Task: estimate the DFT-r2SCAN result for Rh₅Zn₂Sn [I4/mmm, no. 139].
Answer: shortest Rh–Zn distance 2.60 Å, closest Rh–Rh contact distance 2.73 Å and shortest Rh–Sn distance 2.73 Å